Computed values

formula, space group, theory, remark, result
ZrRh3B2, P6/mmm, DFT (r2SCAN), -, volume of the unit cell (Z = 1) 75.42 Å³; volume per atom 12.57 Å³
Al₄P₂AsSb, I4̄, PET-OMat-S (machine-learned potential), -, unit cell volume 377.0 Å³; number of formula units Z 2; volume per atom 23.56 Å³
Mg₂CaSr₃Ba₂Si₄O₁₆, P3m1, DFT (r2SCAN), -, unit-cell volume (28 atoms) 362.0 Å³; volume per atom 12.93 Å³
Pd6NiAl2, Fmmm, SevenNet-0 (machine-learned potential), doubtful: it relaxed to a cell whose proportions differ from the given one's by over 8%, cell volume (36 atoms) 519.6 Å³
ZnCd₃S₂Se₂, Pm, PET-OMAD-S+D3(BJ) (machine-learned potential), -, unit cell volume 192.8 Å³; number of formula units Z 1
Sc₆PBi₅, C2/m, PET-MAD-S 1.6 (machine-learned potential), -, unit cell volume (Z = 2) 617.4 Å³
In5GaN6, P31m, GFN1-xTB (tight binding), -, cell volume V (Z = 1) 198.2 Å³; volume per atom 16.52 Å³
AlCu₆Zr, P4/mmm, DFT (PBEsol), -, volume of the conventional unit cell (Z = 1) 105.3 Å³
AlZnAsS, R3m, WC, -, "conventional cell volume (hexagonal axes, Z = 3) 257.9 Å³"
InPd₃Sr₂, R3̄m, MS-B86bl, -, "cell volume V (hexagonal axes, Z = 3) 398.7 Å³; volume per atom 22.15 Å³"
Ti₂Se, P6₃/mmc, DFT (r2SCAN), -, volume of the conventional unit cell (Z = 2) 105.2 Å³
SnHfO₄, Cmmm, DFT (PBEsol), -, conventional cell volume 149.9 Å³; number of atoms in the cell 12
Sn₄AuCo, P4/mmm, HISS, -, unit cell volume 129.1 Å³; number of atoms in the cell 6
Al₄CaSr, Imm2, DFT (PBEsol), -, cell volume V 279.6 Å³; number of formula units Z 2
NbIr2Ni, Cmcm, MACE-MPA-0 (machine-learned potential), -, conventional cell volume (Z = 4) 228.1 Å³; volume per atom 14.25 Å³
Al₂YbS₄, Cccm, DFT (r2SCAN), -, cell volume V 605.1 Å³; number of formula units Z 4; volume per atom 21.61 Å³
Ag₃Rb₁₀O₄, R3̄m, r²SCAN+rVV10, -, "volume of the conventional unit cell (hexagonal axes, 51 atoms) 1376 Å³"
Ag5AsS4Cl2, Amm2, r²SCAN+rVV10, -, unit-cell volume 518.6 Å³; number of formula units Z 2
hexagonal close-packed Ba, -, DFT (PBEsol), -, unit-cell volume (2 atoms) 115.3 Å³
Pb2BO3Br, P321, PET-OMAD-S (machine-learned potential), -, cell volume 142.9 Å³; number of formula units Z 1; volume per atom 20.41 Å³
WVSe3Te, P3m1, rev-vdW-DF2, -, cell volume V 258.0 Å³; number of formula units Z 2; volume per atom 21.50 Å³
MoW₂TiS₂Se₆, Pmm2, GFN1-xTB (tight binding), doubtful: it relaxed to a cell whose proportions differ from the given one's by over 8%, unit cell volume (Z = 1) 221.9 Å³
AgZn₃YBa, Cc, DFT (r2SCAN), -, conventional cell volume (Z = 4) 582.0 Å³
YInO₃, P3m1, MACE-MPA-0+D3(BJ) (machine-learned potential), -, unit cell volume (5 atoms) 65.93 Å³
AgLaBaO₄, I4mm, DFT (r2SCAN), -, unit cell volume (14 atoms) 217.3 Å³; volume per atom 15.52 Å³
InAgMg₅, P4/mmm, MACE-MPA-0 (machine-learned potential), -, unit cell volume 158.5 Å³; number of atoms in the cell 7
BeP₂, Pna2₁, DFT (r2SCAN), -, unit cell volume 197.0 Å³; number of formula units Z 4
InGaP₂, P3m1, PET-OMAD-S (machine-learned potential), -, volume of the conventional unit cell 91.00 Å³; number of atoms in the cell 4
zinc-blende AlAs, F-43m, DFT (PBE), -, cell volume V 188.7 Å³; number of formula units Z 4; volume per atom 23.59 Å³
3R-ZrCl2, R3m, DFT (r2SCAN), -, "unit-cell volume (hexagonal axes, 9 atoms) 202.7 Å³"
TiZr₂HfS₈, P4̄2m, WC, -, cell volume (12 atoms) 234.0 Å³
HgCd₂STe₂, Imm2, WC, -, volume of the unit cell (12 atoms) 374.8 Å³